Simulation summary

formula & space group & functional & result \\
\hline
Hf3Au & Pm-3n & PET-OMAD-S (machine-learned potential) & max. Γ phonon freq. (computed cell) 196.4 1/cm \\
CsSbCl4 & C2/m & r2SCAN+rVV10 shifted to the HSE06 gap & direct absorption onset at α = 1 μm⁻¹ 4.64 eV; calculated E$_{onset}$ − E$_{g}$ 0.24 eV; direct absorption onset at α = 10 μm⁻¹ 4.66 eV; optical absorption coefficient for vertical transitions at a wavelength of 589 nm 0.00 per μm; maximum theoretical PV efficiency for a 0.5-micrometer-thick absorber (direct absorption only) 0.0 % \\